SrZr4(PO4)6 in R-3, at 300 K
functional: DFT (r2SCAN)
isochoric heat capacity Cv: 1.85 MJ/(m³ K)

Ti3W(PO4)6 in R3, at 300 K
functional: DFT (r2SCAN)
isochoric heat capacity Cv: 1.96 MJ/(m³ K)

Y2VO5 in C2/c, at 300 kelvin
functional: r2SCAN+U
isochoric heat capacity Cv: 2.30 MJ/(m³ K)

SrB5O7F3 in Cmc21, at 300 K
functional: DFT (r2SCAN)
isochoric heat capacity Cv: 2.09 MJ/(m³ K)

Sr2MgWO6 in I4/m, at 300 K
functional: DFT (r2SCAN)
isochoric heat capacity Cv: 2.63 MJ/(m³ K)
third-order force as a percentage of the second-order force for classical thermal displacements: 14

Rb3AlO3 in C2/m, at 300 kelvin
functional: DFT (r2SCAN)
isochoric heat capacity Cv: 1.79 MJ/(m³ K)
third-order force as a percentage of the second-order force for classical thermal displacements: 19